DFT (r2SCAN) run on YLuLa2O6 (No. 164) finished: volume of the unit cell = 167.5 Å³, number of formula units Z = 1, volume per atom = 16.75 Å³